Computed values

LiLuTiO4 (lithium lutetium titanium oxide) (space group #62) by TASK -> theoretical direct–fundamental bandgap difference (TASK) 0.00 eV
amorphous lanthana by DFT (r2SCAN) (remark: a learned potential made the glass) -> static relative permittivity 25.8
Hf2ZrNi2Pd2As4 (space group Pm) by DFT (r2SCAN) -> volume per atom 17 Å³/atom
Mg-Au-Al compound Mg8Au2Al (space group #44) by DFT (r2SCAN) -> electronic DOS at the Fermi energy 0.29 per eV per atom
Ba2IrO4 (space group P21/c) by DFT (r2SCAN) -> size of the spin moment per iridium atom with spin-orbit interaction included 1.10 Bohr magnetons, size of the spin moment per oxygen atom with spin-orbit interaction included 0.24 Bohr magnetons
PuP4O12 (space group #12) by r2SCAN+U -> spin splitting between the valence band edges 0.09 eV, spin splitting between the conduction band edges 0.95 eV
Zn2Sr2Sb2O (space group #194), n-type conduction by HSE06 + spin-orbit coupling -> 300 K Seebeck coefficient when doped to 1e+18 carriers per cubic centimeter -478 uV/K, 300 K Seebeck coefficient when doped to 1e+19 carriers per cubic centimeter -283 uV/K, 300 K Seebeck coefficient when doped to 1e+20 carriers per cubic centimeter -112 uV/K, 300 K Seebeck coefficient when doped to 1e+21 carriers per cubic centimeter -26 uV/K
Mg-Cu-In compound MgCu2In (space group #194) by DFT (r2SCAN) -> average Bader volume of Mg 6.2 Å³, average Bader volume of Cu 18.7 Å³, average Bader volume of In 22.2 Å³
Er3AsS2 (space group #164) by DFT (r2SCAN) -> E_f -2.1 eV per atom
Ba2SrThTe7 (space group Imm2) by r2SCAN+rVV10 -> average Ba Bader charge 1.40 e, average Sr Bader charge 1.49 e, average Th Bader charge 2.03 e, average Te Bader charge -0.90 e
LaNi2P4 (space group I4/mmm) by DFT (r2SCAN) -> average La Bader charge 1.73 e, average Ni Bader charge -0.01 e, average P Bader charge -0.43 e
Cr-Ni-Ir compound Cr2Ni5Ir (space group #55) by DFT (r2SCAN) -> saturation magnetic polarisation Js 0.43 T, spin polarization ratio at the Fermi level 79 %